First-principles data

According to r2SCAN meta-GGA, Sc₂RhCu [Fm-3m] has a formation energy of -0.7 eV per atom.
According to PBE0, the (Ga_Al + N_O) complex in theta-Al₂O₃ [C2/m] has a transition level above valence band (+3/+1) of 0.41 eV, a transition level above valence band (+1/0) of 1.71 eV and a transition level above valence band (0/-1) of 3.00 eV.
According to r2SCAN+U, SrFeP₂O₇ [P2₁/c] (at 600 K) has a frequency below which heat is carried in 100 nm grains (50%) of 58 cm-1 and a frequency below which heat is carried in 100 nm grains (90%) of 191 cm-1.
At the GGA-PBEsol level, MoFeIr₂ [Pmmm] (remark: not the ground state; without LO-TO splitting) shows a highest zone-center phonon of 239 cm⁻¹.
According to r2SCAN meta-GGA, SrNiPdBi₂ [P2₁/m] has a calculated band gap with spin-orbit coupling of 0.00 eV.
According to r2SCAN+rVV10, C₆H₆BrNO₂ [P2₁/c] has an electron density of states mass of 7.7 m_e, an effective density of conduction states at 300 K of 5.4e+20 per cm³, a distance to the next conduction band of 0.00 eV, a hole mass of 33 m_e, a hole density of states mass of 22 m_e and an effective density of valence states at 300 K of 2.5e+21 per cm³.
At the r2SCAN meta-GGA level, HfCrP [Pnma] shows a states at Fermi level with spin-orbit coupling of 0.25 per eV per atom and a cohesive energy with spin-orbit coupling of 5.25 eV/atom.
At the r2SCAN+U level, Mg2MnSnO6 [R3] (at 300 K) shows a frequency below which heat is carried in 100 nm grains (50%) of 110 cm-1 and a frequency below which heat is carried in 100 nm grains (90%) of 305 cm-1.
At the GGA-PBEsol level, Mn5Fe3Co4Si4 [P-43m] (remark: doubtful) shows an energy of mixing from Mn2CoSi and Fe2CoSi in the F-43m structure of -21.31 meV/atom.
According to r2SCAN+SOC, electron carriers in Ag₂PdCl₄ [Cmce] (remark: The undoped crystal's own electrons and holes change the coefficient by 10 μV/K or more up to 10¹⁹ per cm³ at 900 K, and the second set's often at heavier doping and lower temperature too. Those values, of which some even have their sign reversed, hang on the gap, and on giving electrons and holes the same relaxation time. r2SCAN usually makes a gap too narrow. HSE06 gives these bands a gap of 2.32 eV) has a Seebeck coefficient at 600 K (doping 1e+18 per cm³) of -762 μV/K, a Seebeck coefficient at 600 K (doping 1e+19 per cm³) of -564 μV/K, a Seebeck coefficient at 600 K (doping 1e+20 per cm³) of -366 μV/K and a Seebeck coefficient at 600 K (doping 1e+21 per cm³) of -169 μV/K.
According to r2SCAN meta-GGA, SrNiC₂ [Amm2] (at 600 K) has a lattice thermal conductivity of 7.1 W/(m K), an isotopically pure lattice thermal conductivity of 7.2 W/(m K), a lattice thermal conductivity in 100 nm grains of 5.2 W/(m K), a lattice thermal diffusivity of 2.7 mm²/s, an isochoric heat capacity of 2.67 MJ/(m³ K) and a heat capacity weighted anharmonic linewidth percent of frequency of 2.8.
According to r2SCAN meta-GGA, Na₄Au₂PSb [Amm2] (remark: without LO-TO splitting) has a highest zone-center phonon of 319 cm⁻¹.
According to r2SCAN meta-GGA, K₄Au₈Ga [C2/m] has a states at the Fermi level of 0.23 per eV per atom.
According to r2SCAN meta-GGA, LaPdAl₂Ge [I4mm] has a plasma frequency of 3.69 eV, a rms Fermi velocity of 6.33 ×10⁵ m/s, a resistivity times mean free path of 23.9 ×10⁻¹⁶ Ω m², a lowest plasma frequency of 3.35 eV, a highest plasma frequency of 3.86 eV and a resistivity times mean free path along best axis of 22.7 ×10⁻¹⁶ Ω m².
At the r2SCAN+SOC level, Y₃Co₂Pt [P4/mmm] shows an orbital moments (spins along c, Pt) of -0.007 μB, an orbital moments (spins along c, Co) of 0.051 μB and an orbital moments (spins along a, Co) of 0.055 μB.
According to HSE06 hybrid DFT, CsPdBr₃(0 1 0) [C2/m] (16.1 Å film) has a calculated band gap of 2.8 eV.
At the r2SCAN meta-GGA level, V₂NiPd₃ [Pmm2] shows a bulk modulus of 181 GPa.
According to r2SCAN+rVV10, LaSc₂Te₄ [Cmcm] has a bulk modulus of 56 GPa.
At the r2SCAN+rVV10 with HSE06 band edges level, Pnma LaGaO3(100) on I4/mmm BaO2(001) shows a valence offset (film less substrate) of -1.04 eV and a conduction offset (film less substrate) of 0.61 eV.
At the r2SCAN+U+rVV10 level, GdCrBr₆ [C2] shows a field gradient Vzz (Gd) of 5.64 ×10²¹ V/m², a field gradient's asymmetry (Gd) of 0.34, a quadrupole coupling size (Gd) of 173 MHz, a highest NQR line (Gd) of 88.3 MHz, a field gradient Vzz (Cr) of -0.61 ×10²¹ V/m² and a field gradient's asymmetry (Cr) of 0.46.
According to r2SCAN meta-GGA, LiBiHgF₆ [P-31c] has a hole mass (in the ab plane) of 1.8 m_e and a hole mass (along c) of 1.3 m_e.
At the r2SCAN meta-GGA level, YPd14Sb [P4/mmm] shows a colour CIELAB (L*) of 81, a colour CIELAB (a*) of 0.00, a colour CIELAB (b*) of 6 and a colour CIELAB (C*) of 6.
According to r2SCAN+rVV10, SrCaTe2 [P4/mmm] has a formation energy of -2.0 eV per atom.
According to DD-RSH-CAM, Tiᵢ in Ga₄TiO₈ [C2/m] has a transition level above valence band (+3/+2) of 4.54 eV and a transition level below conduction band (+3/+2) of 1.31 eV.
At the GGA-PBEsol level, Pd substituting for Ru in RuSn2 [I4/mcm] (1 in 8) shows a density of states within about 0.4 eV of the Fermi level of 0.581 states/eV per atom.
According to r2SCAN meta-GGA, the (Al_Si + V_O) complex in sinoite (Si₂N₂O) (remark: at or just beyond a band edge in HSE06) has a transition level above valence band (-1/-2) of 6.00 eV.
At the r2SCAN meta-GGA level, Y2Au2GeSi [P3m1] shows an electrons per atom (filled shells, Ge 4p) of 3.3, a band centre from the Fermi level (filled shells, Ge 4p) of -3.32 eV, an electrons per atom (filled shells, Si 3p) of 3.3 and a band centre from the Fermi level (filled shells, Si 3p) of -3.37 eV.
According to r2SCAN meta-GGA, K2LiCuH4 [Fddd] (remark: has imaginary modes) has a most imaginary phonon frequency of -32 cm-1 and a highest phonon frequency of 1389 cm-1.
According to PBEsol+DMFT at 600 K with a fixed double counting, CoPd11Si4 [Pm] (double counting: fixed, bands: pbesol, kelvin: 600) has a magnetic ions' share of the states at the poorer edge of the gap by DMFT, taken as 0 if there is no gap or a wide band sets it of 0.00 %.
At the r2SCAN meta-GGA level, PtAu14In [Amm2] shows a formation energy of 0.0 eV per atom.
At the optB86b-vdW level, cubic Laves phase TaCo₂ shows a formation energy of -0.2 eV per atom.
According to r2SCAN meta-GGA, Ag₃Au₂In₂ [C2/m] has an absorption of a small sphere in water (400 to 700 nm) of 13 μm²/μm³ and an absorption of a small sphere in water (700 to 1350 nm) of 2.5 μm²/μm³.